Simulation summary

Within DFT-PBEsol, tetragonal IrPt₂Zn (P4/mmm, tetragonal) is found to have a heat of formation of -0.15 eV per atom. YMgPtAu (F-43m) was studied in DFT-r2SCAN, where its average QTAIM charge of Y equals 1.78 e, its average QTAIM charge of Mg equals 1.58 e, its average QTAIM charge of Pt equals -1.87 e and its average QTAIM charge of Au equals -1.49 e. Within DFT-r2SCAN, rhombohedral NdOF (R-3m) (at 300 K) is found to have a median phonon mean free path for heat conduction of 30 nm, a median group velocity v_g of the heat carriers of 2.9 km/s and a median τ_ph (heat carriers) of 10 ps. Within CCSD(T) embedded in RPA+, zinc vacancy hopping in ZnO (wurtzite, q = -2) (remark: not checked against measurements) is found to have a hopping barrier ΔE_m for the shortest site-to-site jump (3.21 Å) of 1.13 eV. Within DFT-r2SCAN, monoclinic ScTiAu₂ (P2/m, monoclinic) ((2+2) SL) is found to have an incompressibility of 127 GPa. monoclinic PbTi₃O₇ (P2₁/m, monoclinic) was studied in an optimally tuned hybrid with spin-orbit coupling, where its computed energy gap equals 3.48 eV. MgPd2Zn3 (C2/c) was studied in DFT-r2SCAN, where its heat of formation equals -0.46 eV per atom. Within DFT-r2SCAN, monoclinic AgIn(SeO₄)₂ (C2/m, monoclinic) (absolute temperature 300 K) is found to have a size of cubic forces relative to harmonic forces in per cent for classical thermal motion of 16, a percent of heat-carrying phonon scattering due to four-phonon processes of 29 and a coherences' conductivity κ_C as a percentage of total lattice thermal conductivity of 27. Within TM, LaSiO (R-3m) is found to have a heat of formation of -2.19 eV per atom. Within r2SCAN+U, Rb2HgNpBr6 (R3) is found to have a computed direct band gap of 1.46 eV and a computed band gap with SOC of 1.35 eV. F on O's site next to Mg on Hf's site in HfO2 (Pca21) was studied in DFT-r2SCAN (remark: the host may rearrange around F_O–Mg_Hf(+1)), where its metastable donor level (+/0) above E_v equals 0.21 eV. a (0001)-oriented trigonal Mg₇In₂ surface (P3̄1m, trigonal) (d_slab = 7.8 Å) was studied in DFT-HSE06 (remark: doubtful: it includes the strain energy of another functional's geometry), where its E_surf equals 0.61 J m-2.